First-principles data

[r2SCAN+rVV10] ScInS3 in Cmc21, no. 36: vib. free energy (50 K) = 38 meV atom⁻¹, vib. free energy (100 K) = 35 meV atom⁻¹, vib. free energy (200 K) = 18 meV atom⁻¹, vib. free energy (298 K) = -8 meV atom⁻¹, vib. free energy (600 K) = -131 meV atom⁻¹, vib. free energy (1000 K) = -352 meV atom⁻¹
[r2SCAN+rVV10] Ga2TeSe4 in I4/m, no. 87: vib. free energy (50 K) = 26 meV atom⁻¹, vib. free energy (100 K) = 21 meV atom⁻¹, vib. free energy (200 K) = -2 meV atom⁻¹, vib. free energy (298 K) = -36 meV atom⁻¹, vib. free energy (600 K) = -183 meV atom⁻¹, vib. free energy (1000 K) = -439 meV atom⁻¹
[r2SCAN+rVV10] orthorhombic copper germanate: vib. free energy (50 K) = 72 meV atom⁻¹, vib. free energy (100 K) = 71 meV atom⁻¹, vib. free energy (200 K) = 61 meV atom⁻¹, vib. free energy (298 K) = 45 meV atom⁻¹, vib. free energy (600 K) = -40 meV atom⁻¹, vib. free energy (1000 K) = -207 meV atom⁻¹
[r2SCAN+rVV10] ZrSeS in P3m1, no. 156: vib. free energy (50 K) = 34 meV atom⁻¹, vib. free energy (100 K) = 30 meV atom⁻¹, vib. free energy (200 K) = 12 meV atom⁻¹, vib. free energy (298 K) = -16 meV atom⁻¹, vib. free energy (600 K) = -145 meV atom⁻¹, vib. free energy (1000 K) = -376 meV atom⁻¹
[r2SCAN+rVV10] PdGeTeS2 in C2/m, no. 12: vib. free energy (50 K) = 35 meV atom⁻¹, vib. free energy (100 K) = 31 meV atom⁻¹, vib. free energy (200 K) = 12 meV atom⁻¹, vib. free energy (298 K) = -18 meV atom⁻¹, vib. free energy (600 K) = -149 meV atom⁻¹, vib. free energy (1000 K) = -383 meV atom⁻¹
[r²SCAN] LiSmEu2O4 in Pnma: vib. free energy (50 K) = 50 meV atom⁻¹, vib. free energy (100 K) = 47 meV atom⁻¹, vib. free energy (200 K) = 34 meV atom⁻¹, vib. free energy (298 K) = 12 meV atom⁻¹, vib. free energy (600 K) = -95 meV atom⁻¹, vib. free energy (1000 K) = -294 meV atom⁻¹
[r²SCAN] GaHf3N2 in P63/mmc: vib. free energy (50 K) = 48 meV atom⁻¹, vib. free energy (100 K) = 46 meV atom⁻¹, vib. free energy (200 K) = 31 meV atom⁻¹, vib. free energy (298 K) = 7 meV atom⁻¹, vib. free energy (600 K) = -105 meV atom⁻¹, vib. free energy (1000 K) = -311 meV atom⁻¹
[r2SCAN+rVV10] Sr2ZnBiSb in Cmc21: vib. free energy (50 K) = 17 meV atom⁻¹, vib. free energy (100 K) = 10 meV atom⁻¹, vib. free energy (200 K) = -20 meV atom⁻¹, vib. free energy (298 K) = -62 meV atom⁻¹, vib. free energy (600 K) = -235 meV atom⁻¹, vib. free energy (1000 K) = -525 meV atom⁻¹
[r²SCAN] CuRhSnSe4 in Imma, no. 74: vib. free energy (50 K) = 29 meV atom⁻¹, vib. free energy (100 K) = 25 meV atom⁻¹, vib. free energy (200 K) = 5 meV atom⁻¹, vib. free energy (298 K) = -26 meV atom⁻¹, vib. free energy (600 K) = -163 meV atom⁻¹, vib. free energy (1000 K) = -405 meV atom⁻¹
[r2SCAN+rVV10] PtCr2O8 in C2/m, no. 12: vib. free energy (50 K) = 81 meV atom⁻¹, vib. free energy (100 K) = 79 meV atom⁻¹, vib. free energy (200 K) = 70 meV atom⁻¹, vib. free energy (298 K) = 55 meV atom⁻¹, vib. free energy (600 K) = -26 meV atom⁻¹, vib. free energy (1000 K) = -187 meV atom⁻¹
[r²SCAN] TbAsSe in Pnma, no. 62: vib. free energy (50 K) = 25 meV atom⁻¹, vib. free energy (100 K) = 20 meV atom⁻¹, vib. free energy (200 K) = -2 meV atom⁻¹, vib. free energy (298 K) = -35 meV atom⁻¹, vib. free energy (600 K) = -182 meV atom⁻¹, vib. free energy (1000 K) = -436 meV atom⁻¹
[r2SCAN+rVV10] zinc tetrafluoroborate in C2/c, no. 15: vib. free energy (50 K) = 83 meV atom⁻¹, vib. free energy (100 K) = 80 meV atom⁻¹, vib. free energy (200 K) = 68 meV atom⁻¹, vib. free energy (298 K) = 50 meV atom⁻¹, vib. free energy (600 K) = -39 meV atom⁻¹, vib. free energy (1000 K) = -209 meV atom⁻¹